Computed values

Within rVV10, monoclinic Hf2SnS4Se2 (space group Cm) is found to have a cell volume V (18 atoms) of 440.5 Å³ and a volume per atom of 24.47 Å³.